Calculations on an oxygen-on-phosphorus substitution in tetragonal Be$_{2}$SnGeP$_{4}$ [I$\bar{4}$] (in the growth that favours it most) with r2SCAN with HSE06 band edges yield a formation energy with Fermi level at valence band top (charge +1) of 3.05 eV, a formation energy with Fermi level at valence band top (charge 0) of 3.46 eV, a formation energy with Fermi level at valence band top (charge -1) of 4.17 eV, a formation energy with Fermi level at valence band top (charge -2) of 5.83 eV and a formation energy with Fermi level at valence band top (charge -3) of 7.76 eV.
Calculations on a magnesium-on-gallium substitution in monoclinic GaAl$_{2}$P$_{3}$ [Cc] (in the growth that favours it most) with r2SCAN with HSE06 band edges yield a formation energy with Fermi level at valence band top (charge 0) of 1.72 eV and a formation energy with Fermi level at valence band top (charge -1) of 1.80 eV.
Calculations on a magnesium-on-yttrium substitution in orthorhombic yttrium tungstate [Pbcn] (in the growth that favours it most) with r2SCAN with HSE06 band edges (remark: further charges may be stable) yield a formation energy with Fermi level at valence band top (charge 0) of 2.65 eV and a formation energy with Fermi level at valence band top (charge -1) of 4.30 eV.
With r2SCAN+rVV10 with HSE06 band edges, we obtain for the bismuth vacancy in rhombohedral BiScTe$_{3}$ [R3m] (in the growth that favours it most) a formation energy with Fermi level at valence band top (charge +1) of 1.48 eV, a formation energy with Fermi level at valence band top (charge 0) of 1.12 eV, a formation energy with Fermi level at valence band top (charge -1) of 1.13 eV, a formation energy with Fermi level at valence band top (charge -2) of 1.16 eV and a formation energy with Fermi level at valence band top (charge -3) of 1.23 eV.